We ran PET-OMat-S (machine-learned potential) on Sr₂MoWO₈ (space group I-4, No. 82) and found that its volume of the conventional unit cell (24 atoms) is 366.0 Å³.
We ran PBEsol on Hf₂Ag₅ (space group I4/mmm, No. 139) and found that its unit cell volume is 253.0 Å³ and its number of atoms in the cell is 14.
We ran r2SCAN+D3(BJ) on CuAu-ordered AlGaAs2 (space group P-4m2) and found that its volume of the unit cell is 90.47 Å³ and its number of formula units Z is 1.
When 211 MAX phase Nb₂AlC is calculated with revPBE, the unit-cell volume (8 atoms) is 118.7 Å³ and the volume per atom is 14.84 Å³.
When HgZnSe₂ (space group P3m1, No. 156) is calculated with MACE-MPA-0 (machine-learned potential), the unit cell volume is 108.6 Å³ and the number of formula units Z is 1.
When CuSnGeO5 (space group C2/c) is calculated with PBEsol, the unit cell volume is 383.1 Å³ and the number of atoms in the cell is 32.
When TiPtAl₅ (space group P4/mmm, No. 123) is calculated with r²SCAN, the cell volume V is 114.2 Å³ and the number of atoms in the cell is 7.
When Pb4HgS4Se (space group Cm) is calculated with PET-OMat-S (machine-learned potential), the volume of the conventional unit cell is 573.2 Å³ and the number of atoms in the cell is 20.
We ran LDA on InTe (space group Fm-3m, No. 225) and found that its volume of the conventional unit cell (8 atoms) is 227.7 Å³ and its volume per atom is 28.46 Å³.
When TiVMoSe5 (space group P-3) is calculated with r2SCAN+rVV10, the cell volume V (Z = 8) is 1338 Å³ and the volume per atom is 20.91 Å³.
When MgCN2 (space group C2/m) is calculated with PBEsol, the conventional cell volume (Z = 2) is 86.58 Å³.
We ran r2SCAN+rVV10 on LaNdTe3 (space group Pnma) and found that its cell volume V is 665.8 Å³ and its number of formula units Z is 4.
We ran r2SCAN+U on pyrochlore Y₂Ru₂O₇ and found that its unit-cell volume is 1049 Å³ and its number of formula units Z is 8.
We ran LDA on CdHg₂ZnTe₂S₂ (space group Amm2, No. 38) and found that its cell volume is 437.1 Å³ and its number of formula units Z is 2.
When In2GaAlAs4 (space group Cm) is calculated with PBEsol, the unit cell volume is 407.2 Å³ and the number of formula units Z is 2.
When AcH₃ (space group P6₃/m, No. 176) is calculated with r²SCAN, the conventional cell volume (8 atoms) is 145.4 Å³.
We ran r²SCAN on K₂AgSb (space group Cmcm, No. 63) and found that its unit-cell volume is 548.0 Å³ and its number of formula units Z is 4.
When ScHfPTe (space group R3m, No. 160) is calculated with r²SCAN, the unit cell volume (hexagonal axes, Z = 3) is 256.0 Å³.
When Y₆Ag₃Al (space group P2₁/m, No. 11) is calculated with r²SCAN, the volume of the conventional unit cell is 520.4 Å³ and the number of atoms in the cell is 20.
We ran LDA on Y₂RuCo₃ (space group R-3m, No. 166) (remark: doubtful) and found that its volume of the conventional unit cell (hexagonal axes, 18 atoms) is 263.2 Å³ and its volume per atom is 14.62 Å³.
When PbAu2ZnGa (space group P3m1) is calculated with vdW-DF2 (remark: doubtful: it relaxed to a cell whose proportions differ from the given one's by over 8%), the volume of the unit cell (Z = 1) is 132.3 Å³.
When TiO2(B) (space group C2/m) is calculated with rigid-ion Morse (force field) (remark: doubtful: it relaxed to a cell whose proportions differ from the given one's by over 8%), the unit cell volume is 294.1 Å³ and the number of formula units Z is 8.
When MnPS3 (space group C2/m) is calculated with LDA, the volume of the unit cell (20 atoms) is 370.0 Å³ and the volume per atom is 18.50 Å³.
When Ca3Cr2Si3O12 (space group Ia-3d) is calculated with MS2, the unit-cell volume is 1728 Å³, the number of formula units Z is 8 and the volume per atom is 10.80 Å³.
We ran MACE-MPA-0 (machine-learned potential) on tetragonal ZrOS (space group P4/nmm, No. 129) and found that its cell volume V (6 atoms) is 83.56 Å³.
When wurtzite LiCl is calculated with MACE-MPA-0+D3(BJ) (machine-learned potential), the conventional cell volume (Z = 2) is 80.69 Å³.
We ran r²SCAN on VZrCN (space group R3m, No. 160) and found that its volume of the unit cell (hexagonal axes) is 127.8 Å³ and its number of atoms in the cell is 12.
We ran r2SCAN+rVV10 on Rh₂SbTe₆ (space group R-3, No. 148) and found that its unit cell volume (hexagonal axes) is 708.2 Å³ and its number of formula units Z is 3.
When Co₂FeAl (space group Fm-3m, No. 225) is calculated with EAM (force field), the unit-cell volume is 194.5 Å³ and the number of atoms in the cell is 16.
When Ti2TaW2N5 (space group P3m1) is calculated with PBEsol, the conventional cell volume (10 atoms) is 99.67 Å³.
We ran PET-OMat-S (machine-learned potential) on Pb₂ZnSn₂S₅ (space group R-3m, No. 166) and found that its conventional cell volume (hexagonal axes) is 718.0 Å³ and its number of formula units Z is 3.
When Ca3CdS4 (space group Pmmm) is calculated with r2SCAN+rVV10, the cell volume (8 atoms) is 177.1 Å³.